{"compound": "CaPt5Ga2", "space_group": "Immm", "method": "r²SCAN", "unit cell volume [Å³]": 276.2, "number of formula units Z": 2, "volume per atom [Å³]": 17.26}
{"compound": "PbSnHgSe3", "space_group": "P2_1/m", "method": "SOGGA", "unit cell volume [Å³]": 327.4, "number of atoms in the cell": 12}
{"compound": "Sr2Pd3O8", "space_group": "C2/m", "method": "PBE", "unit cell volume (26 atoms) [Å³]": 368.9}
{"compound": "Mg4Ag3Au", "space_group": "Im-3m", "method": "PET-MAD-S 1.6 (machine-learned potential)", "unit cell volume (Z = 2) [Å³]": 283.7}
{"compound": "C20H11F2NO2", "space_group": "P-1", "method": "r2SCAN+rVV10", "unit cell volume [Å³]": 707.0, "number of formula units Z": 2}
{"compound": "SnSe", "space_group": "I4/m", "method": "vdW-DF3-opt2", "unit cell volume (Z = 8) [Å³]": 509.8}
{"compound": "KAlSiO4", "space_group": "I-4", "method": "r²SCAN", "unit cell volume [Å³]": 215.1, "number of formula units Z": 2}
{"compound": "HfVSi2Ge2", "space_group": "F222", "method": "PBEsol", "unit cell volume [Å³]": 359.6, "number of atoms in the cell": 24}